Computed values

1. ordered NbSe0.5S0.5 (space group Pmm2), 1 + 1 superlattice: SOGGA theoretical band gap Eg 0.00 eV
2. ordered BaSe1.5S0.5 (space group P1): WC theoretical band gap Eg 0.74 eV
3. Ca2Y3NpN6 (space group C2/m): HSE theoretical band gap Eg 1.70 eV
4. Ag2La2O2SSe (space group P4mm): HSE theoretical band gap Eg 2.24 eV